Y3Au2Al4 (P-62m) | DFT-r2SCAN | unit cell volume: 189.5 Å³ | number of formula units Z: 1
YTi2Ir2 (I4/mmm) | r2SCAN+rVV10 | unit-cell volume: 190.2 Å³ | number of atoms in the cell: 10 | volume per atom: 19.02 Å³